- Hg2Cd4S3TeSe2 (space group Cm, monoclinic), -3.6% biaxial strain in the (001) plane: SG4 (remark: without LO-TO splitting) highest phonon wavenumber at q = 0 (without LO–TO splitting) 301 1/cm